Simulation summary

LaNiGa3 in I4mm by GGA-PBEsol -> conventional cell volume 182.8 Å³, number of atoms in the cell 10, volume per atom 18.28 Å³
CsHgCl3 in P3221 by r²SCAN+rVV10 -> conventional cell volume (15 atoms) 462.3 Å³
zirconium telluride ZrTe in P4/nmm by rVV10 -> conventional cell volume (Z = 2) 105.8 Å³
calcium cadmium oxide Ca2CdO3 in C2/m by HSE -> conventional cell volume (24 atoms) 326.0 Å³, volume per atom 13.58 Å³